Simulation summary

BiCoO2S (Pmm2) | GGA-PBEsol (remark: not the ground state) | net magnetic moment: 2.43 μB per formula unit